Simulation summary

Sn4Se4Br (I4/m) was studied in r²SCAN+rVV10, where its density equals 5.59 g cm⁻³, its formation energy with respect to competing phases equals 58 meV atom⁻¹, its cohesive energy (E_coh) equals 3.38 eV/atom and its DOS(EF) equals 0.29 per eV per atom.